## monoclinic CsHfO24Pb10Sc [Cm]
r²SCAN+rVV10 results
magnetic moment: 0.00 μB per atom

## Mn(SO4)F [C2/c]
r²SCAN+U results
magnetic moment: 0.57 μB per atom